DFT results

NbTl6AsSe8 in P-43m, #215, -3% equibiaxial strain in (001), other strain components zero
functional: PET-OMAD-S (machine-learned potential)
elastic strain energy: 8.715 meV per atom
average in-plane stress (tensile positive): -1.802 GPa

BN in F-43m, +2.4% uniaxial strain along [001]
functional: non-SCC DFTB (tight binding)
elastic strain energy: 6.925 meV per atom
uniaxial stress σ (positive in tension): 14.44 GPa

YKS2 in R-3m, #166, (0001) in-plane biaxial strain of -1.5%
functional: SevenNet-l3i5+D3(BJ) (machine-learned potential)
elastic strain energy: 3.368 meV per atom
average in-plane stress (tensile positive): -1.452 GPa

ZnMgSe2 in R-3m, #166, +2.25% shear deformation between [11-20] and [0001]
functional: DFT-r2SCAN
elastic strain energy: 0.994 meV per atom
τ: 0.708 GPa

graphite (carbon) in P6_3/mmc, #194, [11-20] axis strained uniaxially by -4.5%
functional: DFT (LDA)
elastic strain energy: 61.09 meV per atom
uniaxial stress σ (positive in tension): -52.28 GPa

wurtzite InP in P63mc, +2% biaxial strain in the (0001) plane, other dimensions held
functional: DFT-PBEsol
elastic strain energy: 8.919 meV per atom
average in-plane stress (tensile positive): 2.997 GPa

GaBAs2 in R3m, #160, (0001) in-plane biaxial strain of +2.4%
functional: DFT-r2SCAN
elastic strain energy: 12.92 meV per atom
average in-plane stress (tensile positive): 4.569 GPa

zircon-type ScPO4 in I41/amd, -0.5% biaxial strain in the (001) plane
functional: PET-OMat-S (machine-learned potential)
elastic strain energy: 0.388 meV per atom
average in-plane stress (tensile positive): -1.167 GPa

AlGaN2 in P3m1, #156, (0001) in-plane biaxial strain of +2.4%
functional: optB88-vdW
elastic strain energy: 16.64 meV per atom
average in-plane stress (tensile positive): 9.324 GPa

Ga2InAs2Sb in P3m1, #156, +2% equibiaxial strain in (10-10), other strain components zero
functional: DFT (LDA)
elastic strain energy: 8.931 meV per atom
average in-plane stress (tensile positive): 2.723 GPa

α-quartz SiO2 in P3121, +1.2% uniaxial strain along [0001]
functional: DFT-PBEsol
elastic strain energy: 0.377 meV per atom
uniaxial stress σ (positive in tension): 1.073 GPa

CuAu-ordered Ga2AsP in P-4m2, +2% biaxial strain in the (001) plane
functional: GFN1-xTB (tight binding)
elastic strain energy: 5.205 meV per atom
average in-plane stress (tensile positive): 1.768 GPa

KRb2AsF6 in Fm-3m, #225, +0.75% shear deformation between [001] and [110]
functional: DFT-r2SCAN
elastic strain energy: 0.029 meV per atom
τ: 0.059 GPa

calcite calcium carbonate in R-3c, #167, +1.6% equibiaxial strain in (0001), other strain components zero
functional: PET-OMAD-S (machine-learned potential)
elastic strain energy: 3.973 meV per atom
average in-plane stress (tensile positive): 3.142 GPa

Na in Im-3m, +3.38% shear strain between [110] and [001]
functional: MACE-MPA-0 (machine-learned potential)
elastic strain energy: 0.787 meV per atom
τ: 0.203 GPa

tetragonal calcium dicarbide, +3% axial strain along [110] at fixed cross-section
functional: DFT-r2SCAN
elastic strain energy: 4.310 meV per atom
uniaxial stress σ (positive in tension): 2.855 GPa

ferroelectric sodium nitrite, (010) in-plane biaxial strain of -0.5%
functional: MACE-MPA-0 (machine-learned potential)
elastic strain energy: 0.098 meV per atom
average in-plane stress (tensile positive): -0.223 GPa

B3N2P in I-4m2, #119, (100) in-plane biaxial strain of -1%
functional: MACE-MPA-0+D3(BJ) (machine-learned potential)
elastic strain energy: 2.134 meV per atom
average in-plane stress (tensile positive): -4.612 GPa

tetragonal perovskite lead(II) titanate, +2.4% equibiaxial strain in (001), other strain components zero
functional: DFT-PBEsol
elastic strain energy: 14.22 meV per atom
average in-plane stress (tensile positive): 7.116 GPa

Al5CuNi3Ru in P4mm, #99, +3.6% shear deformation between [100] and [001]
functional: MACE-MPA-0 (machine-learned potential)
elastic strain energy: 5.216 meV per atom
τ: 3.684 GPa

zinc-blende SiGe in F-43m, -1% biaxial strain in the (001) plane
functional: Tersoff (force field)
elastic strain energy: 2.065 meV per atom
average in-plane stress (tensile positive): -1.570 GPa

bcc columbium, (001) in-plane biaxial strain of +1.5%
functional: GFN1-xTB (tight binding)
elastic strain energy: 3.799 meV per atom
average in-plane stress (tensile positive): 1.894 GPa

NaTl-type LiZn in Fd-3m, +5.4% shear strain between [001] and [110]
functional: PET-MAD-S 1.6 (machine-learned potential)
elastic strain energy: 5.443 meV per atom
τ: 2.263 GPa

SnCs2GeI6 in P4/m, #83, [001] axis strained uniaxially by -3%
functional: revPBE
remark: doubtful: it includes the strain energy of another functional's geometry
elastic strain energy: 7.911 meV per atom